First-principles data

| compound | space group | functional | result |
|---|---|---|---|
| Pd2Mg2Sr | No. 139 | r2SCAN | unit cell volume 220.9 Å³; number of formula units Z 2 |
| Bi2Sr | No. 63 | r²SCAN+rVV10 | unit cell volume 399.4 Å³; number of formula units Z 4; volume per atom 33.28 Å³ |